{"compound": "CrTiO4", "space_group": "P21/c", "method": "r²SCAN", "unit cell volume [Å³]": 118.8, "number of formula units Z": 2}
{"compound": "orthorhombic BrLuS", "space_group": "Pmmn, no. 59", "method": "rev-vdW-DF2", "unit cell volume [Å³]": 165.0, "number of atoms in the cell": 6, "volume per atom [Å³]": 27.50}
{"compound": "wurtzite InN", "space_group": "P63mc", "method": "DFT-LDA", "unit cell volume [Å³]": 60.08, "number of formula units Z": 2}
{"compound": "wurtzite mercury telluride", "space_group": "P63mc, no. 186", "method": "Stillinger-Weber (force field)", "unit cell volume [Å³]": 134.8, "number of formula units Z": 2}
{"compound": "YRuBe2B2", "space_group": "Pbam", "method": "r²SCAN", "unit cell volume [Å³]": 268.1, "number of formula units Z": 4}
{"compound": "SnSi4Ge5", "space_group": "Imm2", "method": "GGA-PBE", "unit cell volume [Å³]": 468.6, "number of atoms in the cell": 20}
{"compound": "tetragonal magnesium iridium boride Mg3Ir5B2", "space_group": "P4/mbm, no. 127", "method": "r²SCAN", "unit cell volume [Å³]": 263.8, "number of formula units Z": 2}
{"compound": "PtPb2", "space_group": "P-3m1", "method": "PBE+D3(BJ)", "unit cell volume (Z = 1) [Å³]": 77.41}
{"compound": "tetragonal intermetallic ZnLaSn", "space_group": "I4/mmm, no. 139", "method": "DFT-LDA", "unit cell volume [Å³]": 296.6, "number of formula units Z": 4, "volume per atom [Å³]": 24.72}
{"compound": "half-Heusler LiMgBi", "space_group": "F-43m", "method": "r2SCAN+rVV10", "unit cell volume [Å³]": 307.8, "number of atoms in the cell": 12, "volume per atom [Å³]": 25.65}
{"compound": "monoclinic C13H13Cl2NO", "space_group": "P21, no. 4", "method": "r2SCAN+rVV10", "unit cell volume (60 atoms) [Å³]": 590.4}
{"compound": "tetragonal CN2Nb2V", "space_group": "I4/mmm, no. 139", "method": "r2SCAN+D3(BJ)+SOC", "unit cell volume (Z = 2) [Å³]": 123.4}
{"compound": "hexagonal intermetallic AuNiIn", "space_group": "P63/mmc, no. 194", "method": "SevenNet-0 (machine-learned potential)", "unit cell volume (6 atoms) [Å³]": 98.73}
{"compound": "monoclinic S3Se5V4", "space_group": "Cm, no. 8", "method": "HSE06+D3(BJ)", "remark": "doubtful: the cell isn't fully relaxed", "unit cell volume [Å³]": 450.0, "number of atoms in the cell": 24, "volume per atom [Å³]": 18.75}
{"compound": "monoclinic lithium gadolinium fluoride Li3GdF6", "space_group": "P21/m, no. 11", "method": "r2SCAN+rVV10", "unit cell volume (Z = 2) [Å³]": 212.4}
{"compound": "La6Sn2ON", "space_group": "Fm-3m", "method": "SevenNet-l3i5 (machine-learned potential)", "unit cell volume (40 atoms) [Å³]": 1064, "volume per atom [Å³]": 26.60}